Simulation summary

Ho2YCo2Si3 [#63]
functional: GGA-PBE
unit-cell volume: 575.4 Å³
number of formula units Z: 4